Calculated properties

BaMnGaF₇ (C2/c, monoclinic), 300 K; r²SCAN+U; 50% quantile of the κL-weighted phonon frequency distribution 39 cm-1; 90% quantile of the κL-weighted phonon frequency distribution 274 cm-1
NaGdO2 (I41/amd), at 600 K; r2SCAN; 50% quantile of the κL-weighted phonon frequency distribution 48 cm-1; 90% quantile of the κL-weighted phonon frequency distribution 253 cm-1
Ba₄FeTaO₈ (Cmmm, orthorhombic), 300 K; r²SCAN+U; 50% quantile of the κL-weighted phonon frequency distribution 52 cm-1; 90% quantile of the κL-weighted phonon frequency distribution 219 cm-1
ilmenite-type lithium metaarsenate, 600 K; r2SCAN; 50% quantile of the κL-weighted phonon frequency distribution 101 cm-1; 90% quantile of the κL-weighted phonon frequency distribution 214 cm-1
PtRhF₆ (P-1, triclinic), 300 K; r2SCAN; 50% quantile of the κL-weighted phonon frequency distribution 66 cm-1; 90% quantile of the κL-weighted phonon frequency distribution 155 cm-1
Li₂BaMnV₂O₈ (P-3, trigonal), 600 K; r²SCAN+U; 50% quantile of the κL-weighted phonon frequency distribution 56 cm-1; 90% quantile of the κL-weighted phonon frequency distribution 328 cm-1
WSeS (tungsten sulfoselenide) (P-3m1, trigonal), 600 K; r²SCAN+rVV10; 50% quantile of the κL-weighted phonon frequency distribution 77 cm-1; 90% quantile of the κL-weighted phonon frequency distribution 119 cm-1
Ba₂ZnTeO₆ (Fm-3m, cubic), 600 K; r2SCAN; 50% quantile of the κL-weighted phonon frequency distribution 81 cm-1; 90% quantile of the κL-weighted phonon frequency distribution 495 cm-1
Hg3BeTe4 (I-42m), at 300 K; r²SCAN+rVV10; 50% quantile of the κL-weighted phonon frequency distribution 15 cm-1; 90% quantile of the κL-weighted phonon frequency distribution 59 cm-1
CsPt2Se3 (R-3m), at 300 K; r²SCAN+rVV10; 50% quantile of the κL-weighted phonon frequency distribution 35 cm-1; 90% quantile of the κL-weighted phonon frequency distribution 141 cm-1
γ-indium(III) selenide, 300 K; r²SCAN+rVV10; 50% quantile of the κL-weighted phonon frequency distribution 21 cm-1; 90% quantile of the κL-weighted phonon frequency distribution 37 cm-1
cubic gadolinium oxide, 300 K; r2SCAN; 50% quantile of the κL-weighted phonon frequency distribution 46 cm-1; 90% quantile of the κL-weighted phonon frequency distribution 108 cm-1